Q: What does HSE06 give for MgZnSi2Sb2As2 [C2]?
A: The mean distance from Mg to its 4 nearest neighbours is 2.685 Å and the mean distance from Zn to its 4 nearest neighbours is 2.598 Å.